Calculated properties

Crystal; Space group; System; Functional; Remark; Result; observed
barium lanthanum chromium oxide (BaLa2Cr2O7); I4/mmm, tetragonal; -; r2SCAN+U shifted to the HSE06 gap; -; "ordinary refractive index at 589 nm 2.17; index of refraction along c at a wavelength of 589 nm 2.23"; -
Ga3B2As4Sb; Cm, monoclinic; -; r²SCAN; without LO-TO splitting; ω_max(Γ) 594 1/cm; -
CrRuF6; R-3; -; r2SCAN+U; -; "300 K effective density of valence-band states NV 1.1e+21 cm⁻³; separation of the two highest valence bands in the VBM spin channel 0.00 eV; ΔE to VB top of opposite spin 0.45 eV"; -
SnPtS2Se2; Cm, monoclinic; free-standing 2D crystal, 2-layer; HSE06+D3; -; cleavage energy 0.27 J m⁻²; -
Im-3m Mo(110) deposited on P42/nmc ZrO2(001), lattice match 3; -; -; r2SCAN+rVV10; -; "shortest interfacial contact distance 2.11 Å; interfacial dipole 0.0337 eV"; -
Sc5As4Se; Immm, orthorhombic; -; SevenNet-l3i5 (machine-learned potential); -; K0 80 GPa; -
Pt2Al3; P63/mmc; at 9 GPa; GGA-PBEsol; -; electronic density of states near the Fermi level (within about 0.2 eV) 0.385 states/eV per atom; -
Ba5Pt5Zn2 intermetallic; C2/m, monoclinic; -; r²SCAN; -; computed band gap 0.00 eV; -
WRu5Ga4; P4/mmm; -; r²SCAN; -; "W 5d projected DOS at the Fermi level (states/eV per W atom) 1.29; Ru 4d projected DOS at the Fermi level (states/eV per Ru atom) 1.13; Ga 4s projected DOS at the Fermi level (states/eV per Ga atom) 0.011; Ga 4p projected DOS at the Fermi level (states/eV per Ga atom) 0.11"; -
calcium rhodium aluminum silicide (Ca2Rh3AlSi4); P-4m2, tetragonal; -; r²SCAN; -; "volume-normalized absorption cross section of a small nanosphere in water (400–700 nm) 28 μm²/μm³; volume-normalized absorption cross section of a small nanosphere in water (700–1350 nm) 4.4 μm²/μm³"; -
sodium cadmium chloride (Na6CdCl8); Fm-3m, cubic; lithium substitutional on cadmium (Li_Cd); HSE; -; "(0/1+) charge transition level above the VBM 0.55 eV; donor ionization energy (0/1+) 5.05 eV; acceptor ionization energy (1-/0) 0.87 eV; (1-/0) charge transition level below the CBM 4.72 eV"; -
BaSn(PO4)2; P-3; -; r²SCAN; -; "mh* (ab plane) 2.7 m_e; mh* along c 1.6 m_e"; -
calcium niobium fluoride (CaNbF7); P21/m, monoclinic; -; r²SCAN; without LO-TO splitting; ω_max(Γ) 652 1/cm; -
I41/amd In2S3(001) deposited on F-43m GaAs(100); -; -; r2SCAN+rVV10; -; "work of separation 1.31 J m⁻²; shortest interfacial contact distance 2.29 Å; interfacial dipole 1.13 eV"; -
C16H14N4O; P21; -; r2SCAN+rVV10 shifted to the HSE06 gap; -; "direct absorption onset at α = 1 μm⁻¹ 4.97 eV; computed optical absorption onset relative to Eg 0.01 eV; direct absorption onset at α = 10 μm⁻¹ 5.02 eV; linear absorption coefficient (direct transitions, 589 nm) 0.00 per μm; ideal solar cell efficiency for a 0.5 μm thick absorber with direct absorption only 0.0 %"; -
GaVO3; Pnma; -; r2SCAN+U; -; "300 K effective density of valence-band states NV 2.3e+20 cm⁻³; separation of the two highest valence bands in the VBM spin channel 0.00 eV; ΔE to VB top of opposite spin 1.66 eV"; -
Pu7SiCl12; R-3, rhombohedral; -; r2SCAN+U; -; "magnetization 0.72 T; P(EF) 100 %"; -
silver zinc indium telluride (AgZn2InTe4); I-42m, tetragonal; -; r²SCAN; -; computed band gap 1.03 eV; -
dysprosium bismuth oxide (Dy6BiO12); R-3, rhombohedral; (0001) surface; r²SCAN; 4f levels left out; surface ionization potential (IP) 6.42 eV; -
tantalum oxide (TaO2); I41/a, tetragonal; -; r²SCAN; -; cohesive energy per atom with spin-orbit coupling (SOC) 7.24 eV/atom; -
Zn2As2O7; C2/c, monoclinic; -; r2SCAN+rVV10; -; "mass per unit volume 4.92 g cm⁻³; E_compound − E_competing phases 11 meV/atom; cohesive energy 4.20 eV/atom"; -
beta-Fe2O3; -; -; r2SCAN+U; -; net magnetic moment μ 0.00 Bohr magnetons per atom; Fe2O3 (γ, defect spinel, Fd-3m): saturation moment per atom 0.5 μB
DyCdGa intermetallic; P-62m, hexagonal; -; r²SCAN; -; K0 77 GPa; -
lanthanum bismuth sulfide (La4Bi2S9); Pnma, orthorhombic; missing bismuth atom (V_Bi), growth environment most conducive to this defect, lattice site 4c (0.43, 0.25, 0.44); r2SCAN+rVV10 with HSE06 band edges; further charges may be stable; defect formation energy E^f for a mid-gap Fermi level 1.94 eV; -